compound  symmetry  method  result  lab value
ZnAl₂O₄ spinel  Fd3̄m  r²SCAN  shear modulus 110 GPa; Young's modulus 281 GPa; Poisson ratio 0.28; density 4.62 g/cm³; hydrostatic bulk modulus 213 GPa; universal anisotropy index 0.73  shear modulus = 95.1 GPa (gahnite, Voigt-Reuss-Hill average, Brillouin scattering), Young's modulus = 242 GPa (spinel, ceramic, fully dense), density = 4.58 g/cm³ (293 K), bulk modulus = 201.7 GPa
rhombohedral Li₂ZrWO₆  R3  GGA-PBEsol  shear modulus 75 GPa; Young's modulus 184 GPa  -
orthorhombic LaRu₂IrB₂  Cmmm  r²SCAN  shear modulus 119 GPa; Young's modulus 304 GPa; Poisson ratio 0.28; density 11.3 g/cm³; hydrostatic bulk modulus 232 GPa; universal anisotropy index 0.12  -
rhombohedral Ba₂MgIrO₆  R3̄m  r²SCAN  shear modulus 57 GPa; Young's modulus 148 GPa  -
cubic NaLa₃GeS₃  I4₁32  r²SCAN  shear modulus 34 GPa; Young's modulus 85 GPa  -
Ti8GaC4  I4/m  GGA-PBEsol  shear modulus 68 GPa; Young's modulus 178 GPa  -
rhombohedral AuIn₂Ga  R3m  r²SCAN  shear modulus 9.5 GPa; Young's modulus 27.1 GPa; Poisson ratio 0.42; density 8.80 g/cm³; hydrostatic bulk modulus 56.5 GPa; universal anisotropy index 1.6  -
tetragonal K₂MgH₄  I4/mmm  r²SCAN  shear modulus 19 GPa; Young's modulus 45 GPa  -